| compound | space group | method | mean surface energy of the equilibrium shape [J/m²] | share of the equilibrium shape on its main form of face [%] | flatness of the equilibrium shape | elongation of the equilibrium shape | sphericity of the equilibrium shape | formation energy of a 5 nm particle [eV per atom] |
|---|---|---|---|---|---|---|---|---|
| Sc4SeS4 | I4/m, #87 | r²SCAN | 0.58 | 62 | 1.219 | 1 | 0.80 | -2.044 |